Simulation summary

compound	space group	functional	result
MoCoPt6	C2/m	r2SCAN + SOC	magnetic anisotropy constant K 2.07 MJ/m³; magnetic anisotropy ΔE 1.5 meV per magnetic atom; anisotropy field B_a 23 T; magnetic hardness parameter 7.01; theoretical maximum energy product 11 kJ/m³; net spin magnetization 0.23 T
Ba3 Lu1 O9 Ru2	No. 194	r2SCAN + SOC	magnetic anisotropy constant K -3.41 MJ/m³; magnetic anisotropy ΔE -2.3 meV per magnetic atom